Simulation summary

Zr6Ti4ZnAg (I4/mmm) by DFT-PBEsol -> volume of the conventional unit cell (Z = 2) 461.5 Å³, volume per atom 19.23 Å³
MgGeAs2 (I-42d) by vdW-DF -> unit cell volume (16 atoms) 436.2 Å³, volume per atom 27.27 Å³
monoclinic TeSe2 (C2) by r2SCAN+rVV10 -> volume of the conventional unit cell (6 atoms) 172.9 Å³
hexagonal TaRbS3 (P6_3mc) by DFT-r2SCAN -> unit cell volume 268.5 Å³, number of atoms in the cell 10
monoclinic MoLaN3 (P2_1/m) by GAM -> unit cell volume 172.8 Å³, number of formula units Z 2
Li2NiSiO4 (Fmm2) by PET-OMat-S (machine-learned potential) (remark: doubtful) -> unit cell volume 331.7 Å³, number of formula units Z 4, volume per atom 10.37 Å³
cubic BeRh3Nb (Pm-3m) by DFT-r2SCAN -> unit-cell volume (Z = 1) 68.50 Å³
orthorhombic BiSbSe4 (Cmcm) by DFT-PBE -> cell volume 898.3 Å³, number of formula units Z 4, volume per atom 37.43 Å³
trigonal CdSb2O6 (P-31m) by MACE-MPA-0 (machine-learned potential) -> volume of the unit cell 120.6 Å³, number of formula units Z 1
orthorhombic TiGeTe4 (Cmc2_1) by r2SCAN+D4 -> volume of the conventional unit cell 687.4 Å³, number of atoms in the cell 24
MgCd3Pb2O8 (R-3m) by MACE-MPA-0 (machine-learned potential) -> unit cell volume (hexagonal axes) 608.9 Å³, number of formula units Z 3
monoclinic ScNaO2 (C2/c) by r2SCAN+rVV10 -> unit cell volume (32 atoms) 359.4 Å³, volume per atom 11.23 Å³
tetragonal CoYSrO4 (I4mm) by PET-OMat-S (machine-learned potential) -> volume of the unit cell (Z = 2) 169.9 Å³
tetragonal ZrYN2 (P4/mmm) by rMS-RPBEl -> unit cell volume (4 atoms) 53.12 Å³, volume per atom 13.28 Å³
orthorhombic InFeSr2O5 (Ima2) by DFT-r2SCAN -> conventional cell volume (36 atoms) 508.3 Å³
HfTi2Cr2N5 (R3m) by DFT-PBEsol -> volume of the unit cell (hexagonal axes, 30 atoms) 282.7 Å³
cubic Pt3Ir (Pm-3m) by DFT-PBEsol -> conventional cell volume (Z = 1) 58.97 Å³
hexagonal SiO2 (P6_222) by DFT-r2SCAN -> unit cell volume (Z = 3) 122.9 Å³
Na5TlSe4 (P21/m) by r2SCAN+rVV10 -> cell volume (Z = 2) 519.4 Å³
monoclinic Mg6Hg3Se4S2Te3 (Cm) by DFT-PBEsol -> unit-cell volume (Z = 2) 1013 Å³
trigonal In6TeSe2S3 (P3m1) by r2SCAN+D3(BJ) -> volume of the conventional unit cell (Z = 1) 347.0 Å³
orthorhombic In3CuLa (Fmm2) by BEEF-vdW -> unit cell volume (20 atoms) 501.7 Å³
cubic WZnRa2O6 (Fm-3m) by DFT-r2SCAN -> unit cell volume (Z = 4) 560.8 Å³
monoclinic Bi2IrBa6 (P2_1/c) by r2SCAN+rVV10 -> unit cell volume (18 atoms) 811.6 Å³
monoclinic Al3YIn4N8 (Cm) by PET-MAD-S 1.6 (machine-learned potential) -> unit cell volume (Z = 2) 438.2 Å³
LiZn (Cmmm) by DFT-PBEsol -> volume of the unit cell (Z = 2) 57.94 Å³
Ga3InO6 (Cm) by MACE-MPA-0+D3(BJ) (machine-learned potential) -> cell volume V 232.7 Å³, number of formula units Z 2
tetragonal ReMo2Ta5 (P4/mmm) by DFT-r2SCAN -> unit-cell volume 134.6 Å³, number of atoms in the cell 8
rhombohedral In2SbAl2As5 (R3m) by DFT-r2SCAN -> conventional cell volume (hexagonal axes) 818.2 Å³, number of atoms in the cell 30, volume per atom 27.27 Å³
pyrite-type PtAs2 by LAK -> unit-cell volume 225.1 Å³, number of atoms in the cell 12
tetragonal SnPb4Se2Te3 (I4mm) by PET-OMat-S (machine-learned potential) -> volume of the unit cell (20 atoms) 658.9 Å³
SnPbSb2O4Cl2 (Amm2) by DFT-PBEsol -> unit-cell volume 360.1 Å³, number of formula units Z 2